Simulation summary

formula & space group & method & remark & result \\
\hline
MnCl3 & R-3 & r2SCAN+rVV10 & - & net moment per formula unit 4.0 μB \\
V2OH2F2 & C2/c & r2SCAN+rVV10 & another spin order may be lower & magnetic moment per formula unit 4.00 μB \\
tetragonal CuCd$_{4}$O$_{5}$ & I4/m & DFT (PBEsol) & other calculations of this phase find no net moment & total spin moment 1.08 μB per formula unit \\
rock-salt yttrium bismuthide & Fm-3m & r2SCAN meta-GGA & - & magnetic moment 0.00 μB/formula unit \\
rhombohedral OsSrCl$_{6}$ & R-3m & r2SCAN+rVV10 & - & total spin moment per formula unit 0.00 μB \\
hexagonal gadolinia & - & r2SCAN meta-GGA & other calculations of this phase find no net moment & magnetic moment per formula unit 14.0 μB \\
rhombohedral Ni$_{4}$MgO$_{8}$ & R-3m & r2SCAN+U & - & net moment 0.00 μB/formula unit \\
monoclinic Ni$_{2}$VTe$_{6}$ & C2/m & vdW-DF2 & another spin order may be lower & total magnetic moment 1.87 μB/formula unit \\